Simulation summary

We ran r2SCAN+rVV10 with HSE06 band edges on Amm2 BaTiO3(100) on Pnma BiCuS2(001) and found that its ΔEc (BaTiO₃ relative to BiCuS₂) is 2.17 eV.
When MgGa2HfO6 (R3) is calculated with HSE06, the unit-cell parameter a is 5.128 Å, the unit-cell parameter c is 13.79 Å, the crystallographic density Dx is 6.953 g/cc, the mean nearest-neighbour distance is 1.947 Å, the minimum first-shell distance around Mg is 2.058 Å and the longest Mg–X distance (X = first-shell neighbor) is 2.139 Å.
We ran LDA on Sr₂PtZn (R3m, no. 160) and found that its atomic volume is 30.7 A^3/atom.
Experimentally, La2Ti2O7 (P21) has a density of 5.6 g/cm³. We ran r2SCAN on orthorhombic lanthanum dititanate (Cmc2₁, no. 36) and found that its E_hull is 7 meV/atom, its cohesive energy Ec is 7.01 eV per atom and its crystallographic density Dx is 5.78 g/cc.
We ran r2SCAN on ErMn2 (Cmcm) and found that its Er 5d projected DOS at the Fermi level (states/eV per Er atom) is 0.73 and its Mn 3d projected DOS at the Fermi level (states/eV per Mn atom) is 0.52.
When digallium tritelluride (Cc, no. 9) is calculated with r2SCAN+rVV10 and r2SCAN (remark: signs depend on the cell's orientation), the piezoelectric strain coefficient d11 is -3.1 pC/N, the piezoelectric strain coefficient d12 is 2.0 pC/N, the piezoelectric strain coefficient d13 is 0.1 pC/N, the piezoelectric strain coefficient d15 is -1.2 pC/N, the piezoelectric strain coefficient d24 is 5.2 pC/N and the piezoelectric strain coefficient d26 is 2.6 pC/N.
When InGaS₂ (Pmn2₁, no. 31) is calculated with LDA (remark: without LO-TO splitting), the top zone-centre optical mode is 367 cm^-1.
When TbTe (Fm-3m) is calculated with r2SCAN+rVV10, the plasma frequency ωp is 6.08 eV, the rms electron group velocity at EF is 8.73 ×10⁵ m/s and the electrical resistivity times electron MFP is 12.0 ×10⁻¹⁶ Ω m².
When melt-quenched amorphous Zr₇Y₃ is calculated with r2SCAN (remark: a learned potential made the glass), the dens. is 5.786 g/cc, the ⟨CN⟩ is 12.047, the average bond length is 3.313 Å and the formation energy E_f is 0.165 eV per atom.
When Rb₆AuI₃Br₂ (C2/m, no. 12) is calculated with r2SCAN+rVV10, the principal component of the electric field gradient at the bromine site is -1.29 ×10²¹ V/m², the EFG asymmetry parameter η at the Br site is 0.05, the absolute value of the nuclear quadrupole coupling constant of bromine is 9.62 MHz and the highest NQR transition frequency for Br is 4.81 MHz.
When R-3c AlF3(01-12) on P63mc GaN(10-10) is calculated with r2SCAN+rVV10 with HSE06 band edges, the ΔEv (AlF₃ relative to GaN) is -5.28 eV and the ΔEc (AlF₃ relative to GaN) is 2.27 eV.
We ran PBEsol+D3 on AsH (Cm, no. 8) (remark: doubtful: it relaxed to a cell whose proportions differ from the given one's by over 8%) and found that its atomic volume is 14.7 A^3/atom.
When a bismuth interstitial in BiTa₇O₁₉ (P6̄c2, no. 188) is calculated with HSE06 (remark: further charges may be stable), the (3+/+) CTL above the VBM is 3.40 eV, the (3+/+) CTL below the CBM is 1.02 eV, the (+/0) CTL above the VBM is 3.64 eV, the (+/0) CTL below the CBM is 0.77 eV, the (0/-) CTL above the VBM is 3.78 eV and the (0/-) CTL below the CBM is 0.63 eV.
When Ti₃Mn₈In (Cm, no. 8) is calculated with r2SCAN, the bulk modulus K is 72 GPa.
We ran r2SCAN with spin–orbit coupling on paulmooreite (Pb₂As₂O₅) and found that its r2SCAN gap with SOC is 3.07 eV.
When delta1-lithium zinc orthophosphate (T/K = 600) is calculated with r2SCAN, the κL,a is 2.9 W m⁻¹ K⁻¹, the b-axis lattice thermal conductivity is 3.6 W m⁻¹ K⁻¹ and the κL,c is 3.4 W m⁻¹ K⁻¹.
We ran r2SCAN+rVV10 on BiSb₇Te₁₂ (C2/m, no. 12) and found that its E_f is -0.15 eV per atom.
When F on Te's site in KAgHfTe2Se (P21/m) (site 2e at 0.78 0.25 0.06, in the growth that favours it most) is calculated with r2SCAN+rVV10 with HSE06 band edges, the ΔHf (EF = E_VBM + Eg/2) is 1.54 eV.
We ran PBEsol on GdZrSb (I4/mmm, no. 139) (under 4 GPa pressure) and found that its density of states N(E) averaged over approximately EF ± 0.2 eV is 0.917 states/eV per atom, its DOS spin polarization near EF is -24.72 % and its largest local magnetic moment (spin contribution) is 6.919 μ_B.
When perovskite CeFeO₃ is calculated with r2SCAN+U, the magnetization is 0.19 T.
We ran r2SCAN with spin–orbit coupling on BaCdV2O7 (Pnma) and found that its valence-band spin-splitting energy is 0.00 meV, its spin-splitting parameter α of the valence band is 0.00 eV Å, its magnitude of the conduction-band spin splitting is 0.00 meV and its spin-splitting coefficient α for conduction electrons is 0.00 eV Å.
We ran r2SCAN on SnSiF₆ (Fm3̄m, no. 225) and found that its computed E_gap is 5.32 eV.
When ZnGaVO₄ (C2/m, no. 12) is calculated with r2SCAN+U (remark: Some of its fitted couplings may be false, so none of these values can be relied on), the antiferromagnetic ordering temperature is 28 K, the magnetic transition temperature from mean-field theory (MFT) is 36 K, the paramagnetic Curie–Weiss temperature is 6.7 K, the spin-wave bandwidth is 12 meV, the fastest spin-wave speed is 3.4 km s⁻¹ and the slowest spin-wave velocity vsw is 1.9 km s⁻¹.
When Gd2ScInO (P4/mmm) is calculated with BEEF-vdW (remark: not the ground state), the E_f is -1.41 eV per atom.
We ran r2SCAN with spin–orbit coupling on negative charge carriers (e⁻) in TaSbF₁₀ (P1̄, no. 2) and found that its peak relaxation-time-normalized power factor at 300 K is 4.3 ×10¹⁰ W/(m K² s), its peak relaxation-time-normalized power factor at 600 K is 8.3 ×10¹⁰ W/(m K² s) and its peak relaxation-time-normalized power factor at 900 K is 10 ×10¹⁰ W/(m K² s).
When Co₂O(PO₄) (I4₁/amd, no. 141) is calculated with r2SCAN+U, the single-axis rms displacement u_rms (Co, 0 K) is 0.039 Å, the single-axis rms displacement u_rms (P, 0 K) is 0.038 Å and the single-axis rms displacement u_rms (O, 0 K) is 0.059 Å.
We ran r2SCAN on ScZr2Si2 (P4/mbm) and found that its atomic volume is 18.8 A^3/atom.
We ran r2SCAN on a (100)-oriented surface of Sc₄CON₂ (I4/mmm, no. 139) (terminated by Sc₄CON₂ over Sc₄CON₂) and found that its E_surf is 1.33 J m-2.
When PdAuZn₄ (C2/m, no. 12) is calculated with r2SCAN, the lightness (L*) is 85, the CIELAB a* is 3, the CIE b* is 9 and the chroma in the CIE L*a*b* colour space is 10.
When Nb₂Ga₃ (Fdd2, no. 43) is calculated with r2SCAN, the lightness (L*) is 75, the CIELAB a* is 1, the CIE b* is 2 and the chroma in the CIE L*a*b* colour space is 2.
When phosphorus-site selenium in alpha-iron tetraphosphide (Wyckoff 4e, fractional coordinates (0.07, 0.72, 0.86), defect formation energy minimized over allowed chemical potentials) is calculated with r2SCAN with HSE06 band edges (remark: further charges may be stable), the ΔHf (EF = E_VBM + Eg/2) is 0.83 eV.
We ran r2SCAN on Ca₂PdAl₃ (P6₃/mmc, no. 194) and found that its bulk modulus K is 73 GPa.